According to r2SCAN+rVV10, Na2NiO2 (Immm) has a volume of the unit cell (Z = 2) of 119.9 Å³. At the MACE-MPA-0 (machine-learned potential) level, Cs2Ag2ZrS3Se (P1) shows a volume of the unit cell (Z = 1) of 283.8 Å³. At the rVV10 level, SrAu4P2 (R-3m) shows a volume of the unit cell (hexagonal axes, 21 atoms) of 440.0 Å³ and a volume per atom of 20.95 Å³. At the r2SCAN level, PtSiS (Pca21) shows a volume of the unit cell (12 atoms) of 196.0 Å³. At the LDA level, Hg2GeSiBi4 (I-4) shows a volume of the unit cell of 524.7 Å³ and a number of formula units Z of 2. At the r2SCAN level, HfZrN (Pmn21) shows a volume of the unit cell (6 atoms) of 94.38 Å³. According to PBEsol, BaNi2Si (P63/mmc) has a volume of the unit cell of 153.7 Å³ and a number of formula units Z of 2. According to r2SCAN, Tm2RuCd2 (I4/mmm) has a volume of the unit cell (10 atoms) of 216.1 Å³. At the MS0 level, Li4Sr3SnGeN6 (Cm) shows a volume of the unit cell of 408.5 Å³, a number of atoms in the cell of 30 and a volume per atom of 13.62 Å³. According to r2SCAN, Na2La2AlV2O10 (I4/mmm) has a volume of the unit cell of 387.6 Å³ and a number of formula units Z of 2. At the PET-MAD-S 1.6 (machine-learned potential) level, gallium vanadate (GaVO4) (Cmmm) shows a volume of the unit cell of 118.0 Å³ and a number of formula units Z of 2. At the HSEsol level, RbTh2Se6 (Immm) shows a volume of the unit cell of 520.9 Å³ and a number of formula units Z of 2. At the r2SCAN level, CuMoO4-III (P-1) shows a volume of the unit cell (Z = 2) of 133.6 Å³. At the r2SCAN level, Gd2ONF (P-3m1) shows a volume of the unit cell of 146.3 Å³ and a number of atoms in the cell of 10. According to PET-OMAD-S (machine-learned potential), fcc lead has a volume of the unit cell of 120.2 Å³ and a number of atoms in the cell of 4. At the r2SCAN level, InGa2Sn4 (Cmmm) shows a volume of the unit cell (14 atoms) of 355.3 Å³ and a volume per atom of 25.38 Å³. At the r2SCAN level, Li2CaCd4P4 (R-3m) shows a volume of the unit cell (hexagonal axes, 33 atoms) of 680.5 Å³ and a volume per atom of 20.62 Å³. At the r2SCAN level, YAg2Ge2 (I4/mmm) shows a volume of the unit cell (Z = 2) of 196.2 Å³. According to MACE-MPA-0 (machine-learned potential), NaSrNbBiO6 (F-43m) has a volume of the unit cell of 601.4 Å³ and a number of formula units Z of 4. According to r2SCAN+rVV10, AuSnTe (P213) has a volume of the unit cell of 310.1 Å³ and a number of formula units Z of 4. At the r2SCAN+rVV10 level, Sr3IrSb3 (C2/m) shows a volume of the unit cell of 843.9 Å³ and a number of formula units Z of 4. According to r2SCAN+rVV10, C18H32O22Y2 (P-1) has a volume of the unit cell of 706.0 Å³, a number of atoms in the cell of 74 and a volume per atom of 9.540 Å³. According to PET-OMAD-S (machine-learned potential), rocksalt magnesium sulfide (Fm-3m) has a volume of the unit cell of 138.8 Å³ and a number of atoms in the cell of 8. At the PET-OMAD-S (machine-learned potential) level, Cd2HgS2Se (P3m1) shows a volume of the unit cell of 156.1 Å³ and a number of atoms in the cell of 6.